We ran AMSET (on r2SCAN's bands) on tetragonal CCd2N2S (P-4m2, tetragonal) (wavelength: 389, thickness: 2000, diameter: 50, bias: 3, gap: HSE06, bands: semilocal) and found that its mobility of electrons in the photodiode is 29.0 cm²/(V s) and its mobility of holes in the photodiode is 11.4 cm²/(V s).

We ran AMSET (on r2SCAN's bands) on monoclinic O5Pb2W (P21/c, monoclinic) and found that its mobility of electrons in the photodiode is 2.7 cm²/(V s) and its mobility of holes in the photodiode is 4.0 cm²/(V s).